1. ZnCoF6 [R-3, rhombohedral]: r2SCAN+U mean vibrational wavenumber of the Zn sublattice 182 cm^-1, mean vibrational wavenumber of the Co sublattice 386 cm^-1, mean vibrational wavenumber of the F sublattice 328 cm^-1
2. MgScS2 [R-3m, rhombohedral]: r2SCAN optical absorption per unit volume of a small spherical particle in water between 400 and 700 nm 7.3 μm²/μm³, optical absorption per unit volume of a small spherical particle in water between 700 and 1350 nm 24 μm²/μm³
3. YNbO4 [P2/c]: r2SCAN optical dielectric constant 4.55, ionic part of the relative permittivity 12.0, index of refraction 2.13, optical birefringence 0.078, reflectance in the transparent region below the gap 0.131, high-frequency polarizability α∞ 9.48 Å³ per formula unit
4. DyPN2 [Pmmn, orthorhombic]: r2SCAN average electron effective mass 0.70 m_e